{"formula": "As2SnTe3Y6", "sg": "C2/m, #12", "xc": "r²SCAN+rVV10", "energy above hull [meV/atom]": 16, "cohesive energy [eV/atom]": 5.21, "states at Fermi level [per eV per atom]": 0.34, "unenhanced Sommerfeld coefficient [mJ/(mol K²)]": 9.6, "density [g/cm³]": 5.92, "formation energy with spin-orbit coupling [eV/atom]": -1.605}
{"formula": "Ge2NTi2Y2", "sg": "I4/mmm, #139", "xc": "r²SCAN", "energy above hull [meV/atom]": 4, "cohesive energy [eV/atom]": 5.54, "states at Fermi level [per eV per atom]": 0.54, "unenhanced Sommerfeld coefficient [mJ/(mol K²)]": 8.96, "density [g/cm³]": 5.62}